DFT results

## CaMg₇Hg₈O₁₆ (C2/m)
PBEsol results
total magnetic moment per formula unit: 0.00 μB

## La₁₁Pd₄Al₉ (Cmmm)
r2SCAN results
net magnetic moment per f.u.: 0.00 μ_B

## AgVO3 (Pm)
r2SCAN+U results
total magnetic moment: 0.00 μB/formula unit

## Zr2CoFeIn (Cmmm)
PBE results
remark: another spin order may be lower
net moment: 1.48 μB/formula unit

## RbVBr₃ (P6₃/mmc)
WC results
remark: other calculations of this phase find no net moment
magnetic moment: 3.0 μB per formula unit

## ferrous sulfate (Pnma)
PBE results
remark: in its own antiferromagnetic order
total magnetic moment per formula unit: 0.00 μB

## CaLa₂Ni₃Pt₆ (R3̄m)
r2SCAN results
total magnetic moment: 1.60 μB per formula unit

## Sn2VI6 (C2/m)
r2SCAN+U+rVV10 results
magnetic moment per formula unit: 3.00 μB

## CaP₂N₄ (Ama2)
r2SCAN results
magnetic moment per formula unit: 0.00 μB

## Ti₅In₂Sb (I4/mcm)
r2SCAN results
total spin moment: 0.00 μB/formula unit

## Ni₃InH (P6₃/mmc)
r2SCAN results
net magnetic moment: 0.00 μB per formula unit

## Pd₃As₂Se₈ (P3̄m1)
r2SCAN+rVV10 results
magnetic moment per formula unit: 0.00 μB